## Fe2Ir3Zn (P4/mmm), (110) surface, 3.8 Å film
PBEsol+DMFT results
largest lasting magnetic moment of any d shell in the paramagnetic regime: 2.222 Bohr magnetons
max. d-shell μ_inst: 2.608 Bohr magnetons

## RbScIn2I6 (R3)
PET-MAD-S 1.6 (machine-learned potential) results
V/N: 46 Å³/atom

## Mg2FeTa2O8 (C2/c)
r2SCAN+U results
volume magnetization μ_0M: 0.32 T

## PtTiO4 (I41md)
HSE results
computed band gap: 2.3 eV

## ScHf (P-6m2)
r²SCAN results
V_zz(Sc): 0.15 ×10²¹ V/m²
EFG asymmetry (Sc): 0.00
magnitude of the Sc quadrupole coupling constant: 0.799 MHz
highest Sc NQR frequency: 0.171 MHz
V_zz(Hf): 20.4 ×10²¹ V/m²
EFG asymmetry (Hf): 0.00

## Li2CeN2 (P-3m1), (10-11) surface, 10.7 Å thin film
r²SCAN results
surface formation energy: 0.8 J/m²

## RhPt (Pmmn)
r²SCAN results
local magnetic moment on Rh: 0.18 Bohr magnetons
local magnetic moment on Pt: 0.06 Bohr magnetons

## CoRh4Ir4 (I4/mmm)
r²SCAN results
magnitude of the Co spin magnetic moment with spin-orbit coupling: 1.94 Bohr magnetons
magnitude of the Ir spin magnetic moment with spin-orbit coupling: 0.15 Bohr magnetons